{"formula": "monoclinic C13H17BrO3", "sg": "P21", "xc": "r2SCAN+rVV10", "V/N [Å³/atom]": 9.2}
{"formula": "monoclinic EuTiO3Cl", "sg": "C2/m", "case": "at 300 K", "xc": "r2SCAN meta-GGA", "median v_g of heat-carrying phonons along the direction of lowest κ [km/s]": 1.4, "median heat-carrier lifetime in the least thermally conductive direction [ps]": 10}
{"formula": "LiLaHf2N4", "sg": "Cmcm", "xc": "r2SCAN meta-GGA", "electron effective mass along a [mₑ]": 0.24, "electron mass parallel to the b-axis [mₑ]": 0.58, "electron effective mass m_e* along the c direction [mₑ]": 0.62}
{"formula": "MgZn3Se4", "sg": "I-42m", "case": "Li on Mg's site, in the growth that favours it most", "xc": "r2SCAN with HSE06 band edges", "remark": "further charges may be stable", "formation energy ΔE_f with the Fermi level at the center of the bandgap [eV]": 0.02}
{"formula": "monoclinic Pb5S2Br6", "sg": "C2/m", "xc": "r2SCAN+rVV10", "mean Pb Bader volume [Å^3]": 25.8, "mean S Bader volume [Å^3]": 26.1, "mean Br Bader volume [Å^3]": 37.1}
{"formula": "In10SnS14", "sg": "Pm", "xc": "r2SCAN meta-GGA", "electron DOS mass m_de [mₑ]": 0.71, "effective density of states in the conduction band at 300 K [per cm³]": 1.5e+19, "ΔE to next CB [eV]": 0.04, "effective mass (holes) [mₑ]": 2.3, "hole DOS effective mass [mₑ]": 2.6, "effective density of states for holes at T = 300 K [per cm³]": 1e+20}
{"formula": "orthorhombic Sr3B2N4", "sg": "P212121", "xc": "HSE06 hybrid DFT", "calculated E_gap [eV]": 3.93}
{"formula": "triclinic K2MnGeCl6", "sg": "P-1", "xc": "r2SCAN+U+rVV10", "electron DOS mass m_de [mₑ]": 1.2, "effective density of states in the conduction band at 300 K [per cm³]": 3.4e+19, "energy separation to the next conduction band of the same spin [eV]": 0.29, "effective mass (holes) [mₑ]": 1.5, "hole DOS effective mass [mₑ]": 1.9, "effective density of states for holes at T = 300 K [per cm³]": 6.7e+19}
{"formula": "tetragonal Ni4IrGa5", "sg": "P4/mmm", "xc": "r2SCAN meta-GGA", "V/N [Å³/atom]": 12.3}
{"formula": "monoclinic Rb3TbSb2Te6", "sg": "C2/m", "xc": "r2SCAN+rVV10", "d_NN(Sb–Te) [Å]": 3.09, "d_NN(Tb–Te) [Å]": 3.11, "d_NN(Rb–Te) [Å]": 3.62}
{"formula": "monoclinic Ba3BiTe", "sg": "P21/m", "xc": "r2SCAN+rVV10", "remark": "metallic, and in good metals electrons carry most of the heat", "bulk-to-shear modulus ratio": 2.11, "P-wave velocity V_P [km/s]": 2.67, "transverse sound velocity [km/s]": 1.44, "Debye velocity [km/s]": 1.60, "θ_Debye [K]": 130, "amorphous limit of the lattice thermal conductivity [W/(m K)]": 0.23}
{"formula": "La6P2SeS3", "sg": "C2/m", "xc": "r2SCAN+rVV10", "La 5d electron count per atom (filled states)": 2.0, "La 4f electron count per atom (filled states)": 0.2, "centroid of the occupied La 4f PDOS (E_F = 0) [eV]": -2.50, "P 3p electron count per atom (filled states)": 3.7, "centroid of the occupied P 3p PDOS (E_F = 0) [eV]": -2.69, "Se 4p electron count per atom (filled states)": 4.5}
{"formula": "Mo2InGaO8", "sg": "C2", "xc": "MACE-MPA-0 (machine-learned potential)", "K_0 [GPa]": 88}
{"formula": "NaMgRhH6", "sg": "F-43m", "xc": "DFT (PBEsol)", "harmonic mean of the directional hole effective masses [mₑ]": 0.706, "Hill-averaged shear modulus G_H [GPa]": 34.71, "Hill Young's modulus E_H [GPa]": 85.55, "C11 [GPa]": 100.1, "C12 [GPa]": 29.82}
{"formula": "orthorhombic LaLu5IrSe2", "sg": "Amm2", "xc": "DFT (PBEsol)", "remark": "without LO-TO splitting", "top zone-centre optical mode [cm-1]": 154}
{"formula": "cubic KI(100)/cubic SrTiO3(100) heterointerface", "xc": "r2SCAN+rVV10 with HSE06 band edges", "valence band step from SrTiO3 to KI [eV]": 1.20, "conduction band step from SrTiO3 to KI [eV]": 2.57}